DFT (PBEsol) gives Zn$_2$TiSb (space group I-4m2) a cell volume V of 132.7 Å³, a number of formula units Z of 2 and a volume per atom of 16.59 Å³. DFT (PBEsol) gives KLuTe2 (space group R-3m) a cell volume (hexagonal axes, 12 atoms) of 397.9 Å³ and a volume per atom of 33.16 Å³. DFT (PBEsol) predicts that L10 FePt (space group P4/mmm) has a conventional cell volume (Z = 1) of 26.79 Å³ and a volume per atom of 13.40 Å³. r2SCAN+rVV10 predicts that Sn$_2$Mg$_2$Sr (space group P4/nmm) has a volume of the conventional unit cell of 275.7 Å³, a number of atoms in the cell of 10 and a volume per atom of 27.57 Å³. DFT-LDA gives VScLa$_2$ (space group Pmm2) a unit cell volume of 96.11 Å³ and a number of formula units Z of 1. DFT (PBEsol) gives In2AlAsSb2 (space group F222) a unit cell volume of 575.4 Å³ and a number of atoms in the cell of 24. PET-OMAD-S (machine-learned potential) predicts that TaCu$_3$Se$_2$Te$_2$ (space group Cmm2) has a unit cell volume of 377.0 Å³ and a number of formula units Z of 2. DFT (PBEsol) gives InCu$_6$Pt (space group P-6m2) a volume of the unit cell (Z = 1) of 103.3 Å³. r2SCAN+U gives MnWO4 (space group Cmcm) a volume of the conventional unit cell (24 atoms) of 344.2 Å³. optB88-vdW gives MgCdPd3Si (space group R3m) a conventional cell volume (hexagonal axes) of 297.8 Å³ and a number of formula units Z of 3. B1WC predicts that rhombohedral GeTe has a unit-cell volume (hexagonal axes) of 156.6 Å³, a number of formula units Z of 3 and a volume per atom of 26.11 Å³. HSE06 hybrid DFT gives Ba2SeO5 (space group I4mm) a cell volume V of 275.7 Å³, a number of atoms in the cell of 16 and a volume per atom of 17.23 Å³.